Calculated properties

At the r²SCAN+rVV10 level, Sn2GeF8 (space group C2/m) shows a layer thickness d (between outermost atomic centres) of 3.00 angstrom, a bulk interlayer spacing of 5.12 angstrom and a shortest interlayer contact of 3.17 angstrom.
At the r²SCAN+rVV10 level, Ba2P (space group Cmce) shows a layer thickness d (between outermost atomic centres) of 3.43 angstrom, a bulk interlayer spacing of 7.85 angstrom and a shortest interlayer contact of 5.03 angstrom.
According to r²SCAN+rVV10, Y(SH)2I (space group P2_1/m) has a layer thickness d (between outermost atomic centres) of 6.34 angstrom, a bulk interlayer spacing of 7.81 angstrom and a shortest interlayer contact of 2.92 angstrom.
According to r²SCAN+rVV10, RhS4 (space group P2_1/c) has a layer thickness d (between outermost atomic centres) of 3.52 angstrom, a bulk interlayer spacing of 6.33 angstrom and a shortest interlayer contact of 3.32 angstrom.
At the r²SCAN+rVV10 level, ordered GdCBr0.5Cl0.5 (space group Cm) shows a layer thickness d (between outermost atomic centres) of 6.57 angstrom, a strain ε of the layer when freed from the bulk of 0.0 %, a bulk interlayer spacing of 9.60 angstrom and a shortest interlayer contact of 3.75 angstrom.
According to r²SCAN+rVV10, CaMgAsCl (space group R-3m) has a layer thickness d (between outermost atomic centres) of 9.78 angstrom, a strain ε of the layer when freed from the bulk of -0.8 %, a bulk interlayer spacing of 12.13 angstrom and a shortest interlayer contact of 3.52 angstrom.
At the r²SCAN+rVV10 level, CaMo2O5(SeO3)2 (space group P-1) shows a layer thickness d (between outermost atomic centres) of 5.94 angstrom, a bulk interlayer spacing of 6.57 angstrom and a shortest interlayer contact of 2.77 angstrom.